HSE run on non-crystalline Si4N2O5, Cl dopant on an O site (Cl_O) (remark: this method failed its lab check in oxides; a learned potential made the glass; HSE06 spreads holes too much in silica; the carrier often lies away from the defect) finished: σ of ε(+1/0) − E_VBM over sites = 0.17 eV, σ of ε(0/-1) − E_VBM over sites = 0.45 eV, σ of ε(+1/-1) − E_VBM over sites = 0.25 eV
HSE run on non-crystalline Al2O3, Ca at an interstitial site (Ca_i) (remark: this method failed its lab check; a learned potential made the glass; the carrier often lies away from the defect) finished: σ of ε(+2/+1) − E_VBM over sites = 0.37 eV, σ of ε(+2/0) − E_VBM over sites = 0.32 eV
HSE run on non-crystalline GeO2, Hf dopant on a Ge site (Hf_Ge) (remark: this method failed its lab check; a learned potential made the glass; only 3 of 6 sites gave a value; the carrier often lies away from the defect) finished: σ of ε(0/-1) − E_VBM over sites = 0.53 eV
HSE run on non-crystalline InGaZnO4, As dopant on an In site (As_In) (remark: this method failed its lab check; a learned potential made the glass) finished: σ of ε(+1/0) − E_VBM over sites = 0.33 eV, σ of ε(+2/0) − E_VBM over sites = 0.36 eV
HSE run on non-crystalline Ga2O3, In dopant on a Ga site (In_Ga) (remark: this method failed its lab check; a learned potential made the glass; only 3 of 6 sites gave a value; often metastable) finished: σ of ε(0/-1) − E_VBM over sites = 0.30 eV, σ of ε(-1/-2) − E_VBM over sites = 0.13 eV